DFT results

crystal	symmetry	system	method	remark	result	measured
ordered ZnSe0.25S0.5Te0.25	Cm, monoclinic	+3.6% uniaxial strain along [100]	Stillinger-Weber (force field)	-	minimum optical phonon frequency ω_min at the Γ point (imaginary modes negative) 82.96 cm^-1	-
AuZrCl6	P-1, triclinic	-	r²SCAN+D3(BJ)	-	minimum optical phonon frequency ω_min at the Γ point (imaginary modes negative) 55.06 cm^-1	-
ordered CaZn0.5Cd1.5GaAl	C2, monoclinic	+0.75% shear strain between [001] and [010]	r²SCAN	-	minimum optical phonon frequency ω_min at the Γ point (imaginary modes negative) 53.40 cm^-1	-
In2AlMg	I-4m2, tetragonal	-	MACE-MPA-0 (machine-learned potential)	-	minimum optical phonon frequency ω_min at the Γ point (imaginary modes negative) 73.87 cm^-1	-
ZrV2Mg2	I4/mmm, tetragonal	-	r²SCAN	not the ground state; doubtful	minimum optical phonon frequency ω_min at the Γ point (imaginary modes negative) 86.57 cm^-1	-
CrMgSr2O6	I4/m, tetragonal	-	r²SCAN	-	minimum optical phonon frequency ω_min at the Γ point (imaginary modes negative) 18.04 cm^-1	-
LiAgAl2	P4/mmm	-	PET-OMat-S (machine-learned potential)	-	minimum optical phonon frequency ω_min at the Γ point (imaginary modes negative) 135.2 cm^-1	-
Sb2S2Se	R-3m, rhombohedral	at 1.5 GPa	LDA	-	minimum optical phonon frequency ω_min at the Γ point (imaginary modes negative) 65.97 cm^-1	-
Cd2SrTeO6	R-3, rhombohedral	-	r²SCAN+D4	-	minimum optical phonon frequency ω_min at the Γ point (imaginary modes negative) 80.68 cm^-1; mean electronic dielectric constant ε∞ 3.908; isotropically averaged refractive index n(λ → ∞) 1.977; signed birefringence (nε − nω) -0.028	-
At2Cl	C2, monoclinic	on the lattice of At2Br	rVV10	-	minimum optical phonon frequency ω_min at the Γ point (imaginary modes negative) 17.34 cm^-1	-
RbCs2SbF6	Fm-3m, cubic	-	r²SCAN	-	minimum optical phonon frequency ω_min at the Γ point (imaginary modes negative) -91.36 cm^-1; mean electronic dielectric constant ε∞ 2.350; isotropically averaged refractive index n(λ → ∞) 1.533; signed birefringence (nε − nω) 0.000	-
Sn2ZrS4Se2	Cm, monoclinic	+0.75% biaxial strain in the (010) plane	PET-OMat-S+D3(BJ) (machine-learned potential)	-	minimum optical phonon frequency ω_min at the Γ point (imaginary modes negative) 39.18 cm^-1	-
ZnPt3CaSr	R3m, rhombohedral	-1.5% uniaxial strain along [1-100]	MACE-MPA-0 (machine-learned potential)	-	minimum optical phonon frequency ω_min at the Γ point (imaginary modes negative) 72.94 cm^-1	-
ilmenite TiMgO3	-	-	r²SCAN	-	minimum optical phonon frequency ω_min at the Γ point (imaginary modes negative) 226.9 cm^-1; average lattice thermal conductivity at 300 K 12.35 W/(m K); 300 K lattice thermal conductivity (LTC) transverse to the c axis 12.70 W/(m K); c-axis lattice thermal conductivity at 300 K 11.65 W/(m K); isotopically pure lattice thermal conductivity κ_pure at 300 K, averaged over x, y and z 12.49 W/(m K)	thermal conductivity 6.7 W/(m K) (ceramic, 298 K, 1.7% porosity)
WZrSe2Te2	P3m1, trigonal	-	r²SCAN+rVV10	-	minimum optical phonon frequency ω_min at the Γ point (imaginary modes negative) 25.14 cm^-1	-
BiIn4Sb3	P-43m, cubic	+2.4% uniaxial strain along [001], other dimensions held	optB88-vdW	-	minimum optical phonon frequency ω_min at the Γ point (imaginary modes negative) 23.94 cm^-1	-